Simulation summary

r²SCAN gives Al$_{8}$Mo$_{2}$W (C2/m) a calculated bandgap energy of 0.00 eV.

HSE06 gives La$_{2}$NiP$_{2}$Pt (P$\bar{6}$m2) a calculated bandgap energy of 0.00 eV.

r2SCAN+rVV10 predicts that B$_{31}$P$_{32}$Si (P$\bar{4}$3m) has a calculated bandgap energy of 0.00 eV.

HSE06 predicts that GeTaTi(001) (I4/mmm) (thickness t = 21.2 Å) has a calculated bandgap energy of 0.00 eV.

PBEsol+DMFT predicts that MnTe$_{4}$V$_{2}$ (Cm) has a calculated bandgap energy of 0.00 eV.

LDA predicts that stannite Cu2CdSnS4 (I-42m) (remark: doubtful: so small a gap may close between the k-points) has a calculated bandgap energy of 0.08 eV. As measured, it has a band gap of 1.37 eV.

HSE06 gives C$_{22}$H$_{30}$FeO$_{4}$ (P$\bar{1}$) a calculated bandgap energy of 5.12 eV.

DD-RSH-CAM gives Li$_{7}$O$_{6}$Ta (R3) (biaxially strained by -1.5% in the (11$\bar{2}$0) plane) a calculated bandgap energy of 8.07 eV.

r²SCAN gives Al$_{2}$In$_{3}$La$_{2}$ (C2/m) a calculated bandgap energy of 0.00 eV.

LDA predicts that CaF$_{6}$Hf (C2/m) has a calculated bandgap energy of 7.37 eV.

HSE06 predicts that Rb2SnBr6 (I4/m) has a calculated bandgap energy of 2.29 eV.

LDA predicts that ZrTi2Pt3Si3 (P3m1) (-1% biaxial strain in the (0001) plane) has a calculated bandgap energy of 0.97 eV.

HSE06 gives CaO$_{6}$Te$_{2}$Zn (C2/c) a calculated bandgap energy of 4.45 eV.

r²SCAN predicts that AlO$_{6}$SiSr$_{2}$ (Fm$\bar{3}$m) has a calculated bandgap energy of 0.00 eV.

HSE06 predicts that AcN2 (C2/c) has a calculated bandgap energy of 0.00 eV.

LDA predicts that Hf$_{2}$NSc (P6$_{3}$/mmc) (ε_[11$\bar{2}$0] = +1.2%, uniaxial) has a calculated bandgap energy of 0.00 eV.

HSE06 gives AgGaNiSc (P$\bar{3}$m1) a calculated bandgap energy of 0.00 eV.

r²SCAN predicts that NaPtO(SO4) (C2/c) has a calculated bandgap energy of 0.31 eV.

HSE06 predicts that CuF$_{9}$K$_{3}$Li$_{2}$ (P$\bar{3}$m1) has a calculated bandgap energy of 0.00 eV.

r²SCAN gives Cr$_{3}$NaSe$_{3}$ (P6$_{3}$/m) a calculated bandgap energy of 0.81 eV.

r2SCAN+rVV10 gives β-FeSi$_{2}$ (at p = 6 GPa) a calculated bandgap energy of 1.06 eV. In the lab, FeSi2 (Cmce) at ambient pressure shows a band gap of 0.88 eV (thermal gap, extrapolated to 0 K, intrinsic resistivity).

r²SCAN predicts that Au$_{5}$Cu$_{6}$Ge (Immm) has a calculated bandgap energy of 0.00 eV.

HSE06 predicts that CeBr4 (P2/c) has a calculated bandgap energy of 2.18 eV.

sX-LDA gives GeLi$_{2}$N$_{2}$O$_{2}$Zr (Pmm2) a calculated bandgap energy of 1.61 eV.

r²SCAN gives D022 GeMn$_{3}$ a calculated bandgap energy of 0.00 eV. Measurements on GeMn3 (phase not stated) find a band gap of 0 eV (a metal, no gap).

HSE06 predicts that SrZr3N4 (P63/mmc) has a calculated bandgap energy of 0.00 eV.

HSE06 gives C$_{5}$H$_{8}$FNO$_{2}$ (P2$_{1}$2$_{1}$2$_{1}$) a calculated bandgap energy of 6.97 eV.

r²SCAN predicts that KNpO3 (Pnma) has a calculated bandgap energy of 0.94 eV.

HSE06 predicts that Mg2HfVO6 (P1) has a calculated bandgap energy of 2.91 eV.

HSE06 gives Pd$_{2}$Pt$_{13}$ (P$\bar{1}$) a calculated bandgap energy of 0.00 eV.

HSE06 gives Be$_{2}$F$_{6}$Mn (C2/c) a calculated bandgap energy of 6.17 eV.

r²SCAN predicts that C11b AlCr$_{2}$ (I4/mmm) (ε_[100] = -1%, uniaxial) has a calculated bandgap energy of 0.00 eV.